DFT results

According to PBE0, kesterite Ag₂ZnGeS₄ (space group I4̄) has a band gap by PBE0 of 2.82 eV. Measurements on Ag2ZnGeS4 (phase not stated) find a band gap of 2.5 eV (powder).
At the PBE0 level, ZnPt(CN)₄ (zinc tetracyanoplatinate) (space group P4₂/mcm) shows a band gap by PBE0 of 6.29 eV.